| compound | space group | theory | result |
|---|---|---|---|
| Na2Cu2Si4O11·2H2O | P-1, No. 2 | r2SCAN meta-GGA | gap slope with pressure 10.4 meV/GPa; computed gap slope with log volume -0.69 eV; computed least direct gap slope with log volume -0.62 eV; log moment slope with log volume -0.01; hydrostatic bulk modulus 66.1 GPa |
| LuTa3O9 | P21/m, No. 11 | r2SCAN meta-GGA | gap slope with pressure 23.0 meV/GPa; computed gap slope with log volume -3.54 eV; computed least direct gap slope with log volume -2.14 eV; hydrostatic bulk modulus 154 GPa |